Computed values

r²SCAN+SOC run on CaRu2P2 in I4/mmm, holes (remark: The undoped crystal's own electrons and holes change the coefficient by 10 μV/K or more up to 10²¹ per cm³ at 300 K, up to 10²¹ at 600 K and up to 10²¹ at 900 K, and the second set's often at heavier doping and lower temperature too. Those values, of which some even have their sign reversed, hang on the overlap, and on giving electrons and holes the same relaxation time. r2SCAN can close a real gap. HSE06 gives these bands no gap) finished: S at carrier concentration 1e+18 cm⁻³ and T = 300 K = -1 μV/K, S at carrier concentration 1e+19 cm⁻³ and T = 300 K = -1 μV/K, S at carrier concentration 1e+20 cm⁻³ and T = 300 K = -1 μV/K, S at carrier concentration 1e+21 cm⁻³ and T = 300 K = -1 μV/K
HSE06+SOC run on Ba2Sr2As2O in I4/mmm, electron carriers finished: S at carrier concentration 1e+18 cm⁻³ and T = 300 K = -346 μV/K, S at carrier concentration 1e+19 cm⁻³ and T = 300 K = -163 μV/K, S at carrier concentration 1e+20 cm⁻³ and T = 300 K = -48 μV/K
r²SCAN+SOC run on hexagonal barium zirconium selenide in P6_3/mmc, holes (remark: The undoped crystal's own electrons and holes change the coefficient by 10 μV/K or more up to 10¹⁹ per cm³ at 300 K, up to 10²⁰ at 600 K and up to 10²⁰ at 900 K, and the second set's often at heavier doping and lower temperature too. Those values hang on the gap, and on giving electrons and holes the same relaxation time. r2SCAN can close a real gap. HSE06 gives these bands a gap of 0.02 eV) finished: S at carrier concentration 1e+18 cm⁻³ and T = 300 K = 34 μV/K, S at carrier concentration 1e+19 cm⁻³ and T = 300 K = 90 μV/K, S at carrier concentration 1e+20 cm⁻³ and T = 300 K = 131 μV/K, S at carrier concentration 1e+21 cm⁻³ and T = 300 K = 59 μV/K
r²SCAN+SOC run on Zn3In2F8 in C2/m, holes finished: S at carrier concentration 1e+18 cm⁻³ and T = 300 K = 609 μV/K, S at carrier concentration 1e+19 cm⁻³ and T = 300 K = 410 μV/K, S at carrier concentration 1e+20 cm⁻³ and T = 300 K = 216 μV/K, S at carrier concentration 1e+21 cm⁻³ and T = 300 K = 59 μV/K
r²SCAN+SOC run on monoclinic indium tantalate, electron carriers finished: S at carrier concentration 1e+18 cm⁻³ and T = 300 K = -582 μV/K, S at carrier concentration 1e+19 cm⁻³ and T = 300 K = -385 μV/K, S at carrier concentration 1e+20 cm⁻³ and T = 300 K = -196 μV/K, S at carrier concentration 1e+21 cm⁻³ and T = 300 K = -71 μV/K
HSE06+SOC run on Ca6HfO8 in Fm-3m, electron carriers finished: S at carrier concentration 1e+18 cm⁻³ and T = 300 K = -544 μV/K, S at carrier concentration 1e+19 cm⁻³ and T = 300 K = -348 μV/K, S at carrier concentration 1e+20 cm⁻³ and T = 300 K = -168 μV/K, S at carrier concentration 1e+21 cm⁻³ and T = 300 K = -48 μV/K
HSE06+SOC run on AgC5O3NH4S in C2, holes (remark: The holes are so heavy that they may hop rather than move in bands, which the calculation assumes) finished: S at carrier concentration 1e+18 cm⁻³ and T = 300 K = 722 μV/K, S at carrier concentration 1e+19 cm⁻³ and T = 300 K = 524 μV/K, S at carrier concentration 1e+20 cm⁻³ and T = 300 K = 326 μV/K, S at carrier concentration 1e+21 cm⁻³ and T = 300 K = 126 μV/K
HSE06+SOC run on Sc2Te3 in P21/m, electrons finished: S at carrier concentration 1e+18 cm⁻³ and T = 300 K = -562 μV/K, S at carrier concentration 1e+19 cm⁻³ and T = 300 K = -366 μV/K, S at carrier concentration 1e+20 cm⁻³ and T = 300 K = -190 μV/K, S at carrier concentration 1e+21 cm⁻³ and T = 300 K = -54 μV/K
HSE06+SOC run on Ba3SrTi4O12 in I4mm, electron carriers finished: S at carrier concentration 1e+18 cm⁻³ and T = 300 K = -516 μV/K, S at carrier concentration 1e+19 cm⁻³ and T = 300 K = -321 μV/K, S at carrier concentration 1e+20 cm⁻³ and T = 300 K = -146 μV/K, S at carrier concentration 1e+21 cm⁻³ and T = 300 K = -32 μV/K
HSE06+SOC run on InVO2(SeO3)2 in Pm, electron carriers finished: S at carrier concentration 1e+18 cm⁻³ and T = 300 K = -719 μV/K, S at carrier concentration 1e+19 cm⁻³ and T = 300 K = -521 μV/K, S at carrier concentration 1e+20 cm⁻³ and T = 300 K = -321 μV/K, S at carrier concentration 1e+21 cm⁻³ and T = 300 K = -109 μV/K
HSE06+SOC run on lithium pyrosilicate (Li6Si2O7) in P-42_1m, electron carriers finished: S at carrier concentration 1e+18 cm⁻³ and T = 300 K = -436 μV/K, S at carrier concentration 1e+19 cm⁻³ and T = 300 K = -243 μV/K, S at carrier concentration 1e+20 cm⁻³ and T = 300 K = -86 μV/K, S at carrier concentration 1e+21 cm⁻³ and T = 300 K = -24 μV/K
r²SCAN+SOC run on TiP-type HfAs in P6_3/mmc, electron carriers (remark: The undoped crystal's own electrons and holes change the coefficient by 10 μV/K or more up to 10²¹ per cm³ at 300 K, up to 10²¹ at 600 K and up to 10²¹ at 900 K, and the second set's often at heavier doping and lower temperature too. Those values hang on the overlap, and on giving electrons and holes the same relaxation time. r2SCAN can close a real gap. HSE06 gives these bands no gap) finished: S at carrier concentration 1e+18 cm⁻³ and T = 300 K = -18 μV/K, S at carrier concentration 1e+19 cm⁻³ and T = 300 K = -18 μV/K, S at carrier concentration 1e+20 cm⁻³ and T = 300 K = -18 μV/K, S at carrier concentration 1e+21 cm⁻³ and T = 300 K = -18 μV/K
HSE06+SOC run on LiSbF4 in P213, electrons finished: S at carrier concentration 1e+18 cm⁻³ and T = 300 K = -765 μV/K, S at carrier concentration 1e+19 cm⁻³ and T = 300 K = -567 μV/K, S at carrier concentration 1e+20 cm⁻³ and T = 300 K = -368 μV/K, S at carrier concentration 1e+21 cm⁻³ and T = 300 K = -169 μV/K
r²SCAN+SOC run on SrZrGeO5 in C2/c, electron carriers finished: S at carrier concentration 1e+18 cm⁻³ and T = 300 K = -416 μV/K, S at carrier concentration 1e+19 cm⁻³ and T = 300 K = -224 μV/K, S at carrier concentration 1e+20 cm⁻³ and T = 300 K = -76 μV/K, S at carrier concentration 1e+21 cm⁻³ and T = 300 K = -19 μV/K
r²SCAN+SOC run on half-Heusler YPdSb in F-43m, holes (remark: The undoped crystal's own electrons and holes change the coefficient by 10 μV/K or more up to 10¹⁸ per cm³ at 300 K, up to 10¹⁹ at 600 K and up to 10²⁰ at 900 K, and the second set's often at heavier doping and lower temperature too. Those values hang on the gap, and on giving electrons and holes the same relaxation time. HSE06 gives these bands a gap of 0.34 eV) finished: S at carrier concentration 1e+18 cm⁻³ and T = 300 K = 299 μV/K, S at carrier concentration 1e+19 cm⁻³ and T = 300 K = 184 μV/K, S at carrier concentration 1e+20 cm⁻³ and T = 300 K = 62 μV/K
HSE06+SOC run on Zr2O(AsO4)2 in C2/m, electron carriers finished: S at carrier concentration 1e+18 cm⁻³ and T = 300 K = -740 μV/K, S at carrier concentration 1e+19 cm⁻³ and T = 300 K = -542 μV/K, S at carrier concentration 1e+20 cm⁻³ and T = 300 K = -345 μV/K, S at carrier concentration 1e+21 cm⁻³ and T = 300 K = -159 μV/K